Simulation summary

When amorphous Ge26Se38Te36 is calculated with r²SCAN with HSE06's shift (remark: a learned potential made the glass), the index of refraction at 1550 nm is 3.212.